Calculated properties

Formula & Functional & Shortest distance across the interface [Å] & Dipole-induced potential shift at the interface [eV] \\
\hline
fcc Ni (100) deposited on trigonal BaSb2O6 (10-12) & r2SCAN+rVV10 & 1.97 & 0.56 \\